Calculated properties

At the r2SCAN+rVV10 level, KN2SO2F5 (space group P21/m) shows an electrons per atom (filled shells, K 3p) of 6.0, a band centre from the valence band top (filled shells, K 3p) of -11.16 eV, an electrons per atom (filled shells, N 2p) of 2.7, a band centre from the valence band top (filled shells, N 2p) of -4.20 eV, an electrons per atom (filled shells, S 3p) of 1.3 and a band centre from the valence band top (filled shells, S 3p) of -9.77 eV.

At the r²SCAN level, NbFe6Al6 (space group Immm) shows an electrons per atom (filled shells, Nb 4d) of 4.5, a band centre from the Fermi level (filled shells, Nb 4d) of -2.27 eV, an electrons per atom (filled shells, Fe 3d) of 6.8, a band centre from the Fermi level (filled shells, Fe 3d) of -2.50 eV, an electrons per atom (filled shells, Al 3p) of 2.3 and a band centre from the Fermi level (filled shells, Al 3p) of -3.67 eV.

According to r²SCAN, BaCoGa3 (space group Pm-3m) has an electrons per atom (filled shells, Ga 4p) of 2.2 and a band centre from the Fermi level (filled shells, Ga 4p) of -3.11 eV.

According to r2SCAN+U, CsCoCrF6 (space group C2/m) has an electrons per atom (filled shells, Cs 5p) of 6.0, a band centre from the valence band top (filled shells, Cs 5p) of -7.05 eV, an electrons per atom (filled shells, Co 3d) of 7.1, a band centre from the valence band top (filled shells, Co 3d) of -2.15 eV, an electrons per atom (filled shells, Cr 3d) of 3.8 and a band centre from the valence band top (filled shells, Cr 3d) of -2.81 eV.

According to r²SCAN, La4Ag2C (space group C2/m) has an electrons per atom (filled shells, La 5d) of 2.1, a band centre from the Fermi level (filled shells, La 5d) of -1.51 eV, an electrons per atom (filled shells, La 4f) of 0.1, a band centre from the Fermi level (filled shells, La 4f) of -1.39 eV, an electrons per atom (filled shells, Ag 4d) of 9.7 and a band centre from the Fermi level (filled shells, Ag 4d) of -5.09 eV.

According to r2SCAN+U+rVV10, K2AgCu2Cl6 (space group C2/m) has an electrons per atom (filled shells, Cl 3p) of 5.6 and a band centre from the Fermi level (filled shells, Cl 3p) of -2.89 eV.

At the r2SCAN+rVV10 level, Bi2Cu2InO4S2 (space group I4/mmm) shows an electrons per atom (filled shells, S 3p) of 4.9 and a band centre from the Fermi level (filled shells, S 3p) of -3.53 eV.

At the r²SCAN level, Ta4SiSb2 (space group I4/mcm) shows an electrons per atom (filled shells, Ta 5d) of 4.2, a band centre from the Fermi level (filled shells, Ta 5d) of -2.87 eV, an electrons per atom (filled shells, Si 3p) of 2.8, a band centre from the Fermi level (filled shells, Si 3p) of -5.16 eV, an electrons per atom (filled shells, Sb 5s) of 1.5 and a band centre from the Fermi level (filled shells, Sb 5s) of -10.49 eV.

According to r²SCAN, Pd2Pt3Ga8 (space group Cmmm) has an electrons per atom (filled shells, Ga 4p) of 2.0 and a band centre from the Fermi level (filled shells, Ga 4p) of -4.24 eV.

According to r2SCAN+rVV10, Ca4Te3Br2 (space group C2/m) has an electrons per atom (filled shells, Te 5s) of 1.8, a band centre from the valence band top (filled shells, Te 5s) of -9.67 eV, an electrons per atom (filled shells, Te 5p) of 5.4, a band centre from the valence band top (filled shells, Te 5p) of -1.17 eV, an electrons per atom (filled shells, Br 4p) of 5.7 and a band centre from the valence band top (filled shells, Br 4p) of -3.42 eV.

According to r2SCAN+rVV10, Tl2LaCeS4 (space group P2/m) has an electrons per atom (filled shells, Ce 5d) of 1.7, an electrons per atom (filled shells, Ce 4f) of 1.2, a band centre from the valence band top (filled shells, Ce 4f) of -0.30 eV, an electrons per atom (filled shells, S 3p) of 4.6 and a band centre from the valence band top (filled shells, S 3p) of -3.10 eV.

According to r²SCAN, LaNi2Au3 (space group Imm2) has an electrons per atom (filled shells, Au 5d) of 9.6 and a band centre from the Fermi level (filled shells, Au 5d) of -4.80 eV.